Computed values

According to r2SCAN, Zr5NbC5 [C2/m, no. 12] (-0.75% uniaxial strain along [001]) has a maximum first-shell bond length around carbon of 2.355 Å and an average transverse strain of 0.160 %.

According to r2SCAN, Ti6C3S2 [C2/m] (-1% biaxial strain in the (100) plane) has a maximum first-shell bond length around carbon of 2.169 Å and a strain component in the direction normal to (100) of 0.689 %.

At the rVV10 level, C10H10Br2N2 [P-1, no. 2] (at 1 GPa) shows a maximum first-shell bond length around carbon of 1.475 Å and a relative volume change of -6.135 %.

According to r2SCAN+D3(BJ), C28H20N2O2S2 [P2_1/c, no. 14] (at 2 GPa) has a maximum first-shell bond length around carbon of 1.509 Å and a relative volume change of -10.11 %.